Simulation summary

- La2BiTe (Cmme): r2SCAN cell volume (Z = 8) 1140 Å³, volume per atom 35.61 Å³
- Cs2NaBiCl6 (Fm-3m): r2SCAN unit cell volume (40 atoms) 1281 Å³, volume per atom 32.03 Å³
- Ca3N2 (P-3m1): r2SCAN unit-cell volume 85.63 Å³, number of atoms in the cell 5
- Hf2TiC3 (I4/mmm): PET-OMAD-S (machine-learned potential) volume of the unit cell (Z = 2) 138.6 Å³